MgPuS₅Sr₂ (No. 36) / DFT-r2SCAN / net magnetic moment μ 0.44 μB/atom
Bi₅O₅Y₉ (No. 85) / r2SCAN+rVV10 / net magnetic moment μ 0.00 μB/atom